## Li$_2$MnTeSe [P4$_2$mc]
DFT-HSE06 results
calculated E$_g$ (direct): 2.64 eV

## Rb$_2$HgNiF$_6$ [Fm$\bar{3}$m]
DFT-r2SCAN results
formation energy from the elements: -2.40 eV/atom

## Mo3ReS8 [Pmm2], uniaxial strain ∥ [010]: +1%
PBE+D3(BJ) results
mean atomic volume: 17.3 Å3/atom

## Ti$_2$B$_2$C [R$\bar{3}$m]
DFT-r2SCAN results
current spin polarisation (positive for majority spin): 0.0 %